At the r2SCAN+rVV10 with HSE06 band edges level, TiSi2(111) [Fddd] deposited on tetragonal TmOI(001) (remark: this method failed a lab check: a barrier's change between two metals on one substrate; 4f levels left out) shows an n-type SBH of 1.84 eV and a p-type SBH of 2.17 eV.

At the r2SCAN with HSE06 band edges level, a Cr3Ge/GaN(0001) Schottky contact (remark: this method failed its lab check) shows an n-type SBH of 0.59 eV and a p-type SBH of 2.56 eV.

According to r2SCAN+rVV10 with HSE06 band edges, the La2O3(0001)/Pt(111) interface has an n-type SBH of 3.32 eV.

According to r2SCAN+rVV10 with HSE06 band edges, Pd(001) on GeO2(0001) (quartz structure) has an n-type SBH of 0.53 eV.

According to r2SCAN+rVV10 with HSE06 band edges, Tl(0001)/monolayer SnS2 (remark: this method failed a lab check: a barrier's change between two contacts, against spectra) has an n-type SBH of 0.158 eV and a p-type SBH of 2.31 eV.

At the r2SCAN+rVV10 with HSE06 band edges level, Fm-3m Ag(100) on R-3m ScAlCO(10-11) (remark: this method failed a lab check: a barrier's change between two metals on one substrate) shows an n-type SBH of 0.717 eV and a p-type SBH of 0.451 eV.

At the r2SCAN+rVV10 with HSE06 band edges level, Pm-3m LaPd3(111) on Immm Li2PdO2(011) (remark: this method failed a lab check: a barrier's change between two metals on one substrate) shows an n-type SBH of 0.759 eV and a p-type SBH of 2.49 eV.

At the r2SCAN+rVV10 with HSE06 band edges level, P63/mmc Mg(0001) on C2/c CaGa4O7(100) (remark: this method failed a lab check: a barrier's change between two metals on one substrate) shows an n-type SBH of 0.02 eV and a p-type SBH of 4.46 eV.